DFT results

Mn6GeSi [Pm-3] | DFT (r2SCAN) (remark: doubtful: the run may have ended in a false, metastable or unconverged electronic or spin state) | volume of the conventional unit cell 93.30 Å³ | number of formula units Z 1
HfNb3Mo2C3 [P3m1] | DFT (PBE) | volume of the conventional unit cell 124.9 Å³ | number of atoms in the cell 9
Ti2CoIn [C2/m] | DFT (PBEsol) | volume of the conventional unit cell (Z = 4) 260.9 Å³
Cs2CuAuI6 [I4/mmm] | DFT (r2SCAN) | volume of the conventional unit cell 826.7 Å³ | number of formula units Z 2
AgCNS [Pnnm] | DFT (PBEsol) | volume of the conventional unit cell 316.2 Å³ | number of atoms in the cell 16
CoVO3 [C2/m] | DFT (r2SCAN) | volume of the conventional unit cell (Z = 4) 201.0 Å³
Mg2BiN [R-3m] | r²SCAN+SOC | volume of the conventional unit cell (hexagonal axes) 211.0 Å³ | number of atoms in the cell 12
B2AsSb [P-4m2] | DFT (PBEsol) | volume of the conventional unit cell 62.89 Å³ | number of formula units Z 1